First-principles data

rhombohedral ZnGe(BO3)2 [R-3] by r²SCAN → clamped-ion permittivity ε_∞ computed with the r2SCAN functional 3.47
rhombohedral HgSnF6 [R-3] by r²SCAN → clamped-ion permittivity ε_∞ computed with the r2SCAN functional 2.45
orthorhombic Te2SeO7 [Pmn21] by r²SCAN → clamped-ion permittivity ε_∞ computed with the r2SCAN functional 4.01
triclinic Ga2GeO5 [P-1] by r²SCAN → clamped-ion permittivity ε_∞ computed with the r2SCAN functional 3.68
rhombohedral CaBi2S4 [R-3m] by r²SCAN → clamped-ion permittivity ε_∞ computed with the r2SCAN functional 8.44
luzonite-type Ga3AlAs4 by r²SCAN → clamped-ion permittivity ε_∞ computed with the r2SCAN functional 10.69
tetragonal silver aluminium telluride [I-42d] by r²SCAN → clamped-ion permittivity ε_∞ computed with the r2SCAN functional 7.61
monoclinic PbZrO4 [P2/c] by r²SCAN → clamped-ion permittivity ε_∞ computed with the r2SCAN functional 5.41